Calculated properties

r2SCAN+rVV10 run on tetragonal AgNO3 [#113] finished: net magnetic moment = 0.00 μB per atom
DFT-r2SCAN run on cubic MnK2Cl6 [#225] finished: density = 2.52 g/cm³, cohesive energy = 3.13 eV/atom [measured: density 2.56 g/cm³ (K2PtCl6 type, powder, X-ray density)]
r2SCAN+U run on rhombohedral TcFe2CoO6 [#146] finished: density = 5.81 g/cm³
DFT (LDA) run on α-As, -2.4% strain applied along the [1-100] axis finished: theoretical band gap = 0.00 eV [measured: unstrained As (amorphous): band gap 1.18 eV (300 K)]
r2SCAN, from the optical spectrum run on L12 AlCu3 finished: plasma energy of the free electrons = 9.02 eV
DFT-PBE run on AuCu3-type ScIn3 [Pm-3m] finished: net magnetic moment = 0.00 μB per atom
DFT-r2SCAN run on LaLuO3 [Pnma] finished: net magnetic moment = 0.00 μB per atom
HSE03 run on Sc4AlN5 [Immm], (010) surface, 8.9 Å film finished: theoretical band gap = 1.24 eV